compound, symmetry, method, remark, result
monoclinic ErYO2(SeO4), "Cc, #9", r²SCAN+rVV10, 4f moments left out, total spin moment per formula unit 0.00 μB
Zr5ZnAl4, P4/mmm, DFT (r2SCAN), -, net moment 0.45 μB/formula unit
orthorhombic Y4Pt3Si, "Pmm2, #25", DFT (r2SCAN), -, magnetic moment 0.00 μB/formula unit
orthorhombic CsSr4YAs4, "Pmc2_1, #26", DFT (r2SCAN), -, net magnetic moment 0.00 μB/formula unit
orthorhombic La2Ni9Zn, "Cmmm, #65", DFT (r2SCAN), -, total magnetic moment 2.07 μB per formula unit
ZrMo3, Pm-3n, DFT (r2SCAN), -, total spin moment per formula unit 0.00 μB
trigonal CaGa2Se2Br2, "P3m1, #156", rev-vdW-DF2, -, total spin moment per formula unit 0.00 μB
tetragonal CsMnBr4, "P4/mbm, #127", r²SCAN+U+rVV10, -, net magnetic moment 0.00 μB/formula unit